Calculated properties

r2SCAN+rVV10 gives 4H SiC(11-20) on R-3c Ga2O3(01-12) a work of separation of 3.80 J/m², a shortest distance across of 1.67 Å and an interface dipole of 0.812 eV. r2SCAN+rVV10 predicts that fcc palladium(100) on a rhombohedral lithium niobate (11-20) substrate (remark: this method failed a lab check: work of separation) has a work of separation of 1.23 J/m². r2SCAN+rVV10 predicts that P4/mmm MnPt(001) on I-42d AgAlS2(101) (remark: this method failed a lab check: work of separation) has a work of separation of 1.71 J/m². r2SCAN+rVV10 gives monoclinic Nb6C5(11-1) on a cubic LuMg(110) substrate a work of separation of 3.65 J/m², a shortest distance across of 2.18 Å and a contact potential of 0.54 eV.